First-principles data

## MoGa3 (space group I4/mmm)
DFT-r2SCAN results
cell volume V (8 atoms): 120.4 Å³

## CdYAsSe (space group R3m)
DFT-r2SCAN results
volume of the conventional unit cell (hexagonal axes): 378.2 Å³
number of atoms in the cell: 12
volume per atom: 31.51 Å³

## PdPtCl6 (space group R-3)
r2SCAN+rVV10+SOC results
cell volume (hexagonal axes): 503.1 Å³
number of atoms in the cell: 24

## BaSrSnGe (space group C2)
DFT-PBEsol results
volume of the unit cell: 263.8 Å³
number of formula units Z: 2

## Li2Sn2S3 (space group C2/m)
DFT-r2SCAN results
unit cell volume: 307.0 Å³
number of atoms in the cell: 14
volume per atom: 21.93 Å³

## Hf3TiSb2P2 (space group P3m1)
DFT-r2SCAN results
volume of the unit cell: 159.4 Å³
number of formula units Z: 1
volume per atom: 19.92 Å³

## CsLiSnAs2 (space group I-4m2)
r2SCAN+rVV10 results
volume of the conventional unit cell: 277.4 Å³
number of atoms in the cell: 10

## Pb2CdO3 (space group I4/mmm)
DFT-PBEsol results
cell volume: 200.5 Å³
number of formula units Z: 2

## Ti3InBi (space group I4/mmm)
r2SCAN+rVV10 results
volume of the conventional unit cell (20 atoms): 399.2 Å³

## ZrAu3 (space group Pmmn)
DFT-PBEsol results
volume of the conventional unit cell (8 atoms): 142.2 Å³

## Sr(N3)2 (space group Fddd)
DFT-PBEsol results
unit-cell volume (Z = 8): 821.0 Å³

## Na4Cd2SnSiS8 (space group P1)
r2SCAN+rVV10 results
unit cell volume: 402.7 Å³
number of formula units Z: 1
volume per atom: 25.17 Å³

## NbMoNiAl (space group F-43m)
PET-OMat-S (machine-learned potential) results
volume of the conventional unit cell: 239.9 Å³
number of formula units Z: 4

## SrPdZnGa2 (space group I-4m2)
r2SCAN+SOC results
unit-cell volume: 202.1 Å³
number of atoms in the cell: 10
volume per atom: 20.21 Å³

## Al4PSb3 (space group R3m)
DFT-PBEsol results
conventional cell volume (hexagonal axes): 647.3 Å³
number of formula units Z: 3
volume per atom: 26.97 Å³

## BaNiIrGa (space group R3m)
DFT-r2SCAN results
volume of the conventional unit cell (hexagonal axes): 267.1 Å³
number of formula units Z: 3

## C32H16O6 (space group P21/c)
rVV10 results
cell volume (108 atoms): 1080 Å³

## FeIrCuGa (space group F-43m)
DFT-r2SCAN results
volume of the conventional unit cell (Z = 4): 209.9 Å³

## Mg2CdO3 (space group Immm)
DFT-PBE results
unit cell volume (12 atoms): 133.1 Å³

## LaScO3 (space group P3m1)
DFT-PBEsol results
unit-cell volume: 67.80 Å³
number of formula units Z: 1

## RbKSe3 (space group Cm)
PET-OMat-S+D3(BJ) (machine-learned potential) results
unit cell volume (20 atoms): 625.0 Å³

## GaBAs2 (space group P-6m2)
r2SCAN+rVV10 results
unit-cell volume (4 atoms): 91.06 Å³
volume per atom: 22.77 Å³

## Rb2AuIrBr6 (space group Fm-3m)
r2SCAN+rVV10 results
unit cell volume (Z = 4): 1164 Å³
volume per atom: 29.09 Å³

## MnSn2 (space group P4/mmm)
DFT (LDA) results
remark: not the ground state
unit-cell volume (Z = 1): 63.29 Å³